First-principles data

r²SCAN+rVV10 predicts that C20H40Cl2CoN8O6 (P-1, triclinic) has a magnetic moment of 3.00 μB/formula unit.
r²SCAN+U predicts that ErFeO3 (Pnma) (remark: 4f moments left out) has a magnetic moment of 0.00 μB/formula unit.
LDA predicts that CoNiZnSn (P4mm, tetragonal) (remark: another spin order may be lower) has a magnetic moment of 0.56 μB/formula unit.
r²SCAN gives NiAl3 (Pnma) a magnetic moment of 0.00 μB/formula unit.
r²SCAN predicts that SrAcAlO4 (C2/m, monoclinic) has a magnetic moment of 0.00 μB/formula unit.
PBE predicts that NbMoB (Fmmm) has a magnetic moment of 0.00 μB/formula unit.
r²SCAN+rVV10 predicts that Ga6Te5Se (P-1, triclinic) has a magnetic moment of 0.00 μB/formula unit.
LAK predicts that Ba4Ru3O10 (Cmce) (remark: in its own antiferromagnetic order) has a magnetic moment of 0.00 μB/formula unit.